Crystal, Functional, Remark, Result
"Fm-3m RbCl(100) on Pnma SrH2(001), fit 2", r2SCAN+rVV10, -, work of separation 0.394 J/m2; shortest interfacial contact distance 2.72 Å; interfacial dipole -0.588 eV
TaVO5(010) with a KDyS2(0001) overlayer, r2SCAN+rVV10, -, work of separation 0.514 J/m2; shortest interfacial contact distance 2.66 Å; interfacial dipole -4.17 eV
Fm-3m NbN(100) on Fm-3m PbSe(100), r2SCAN+rVV10, this method failed a lab check: work of separation, work of separation 0.99 J/m2
"P-3m1 La2O3(0001) on I4/mmm Th2N2Te(101), fit 2", r2SCAN+rVV10, -, work of separation 1.09 J/m2; shortest interfacial contact distance 2.25 Å; interfacial dipole 0.551 eV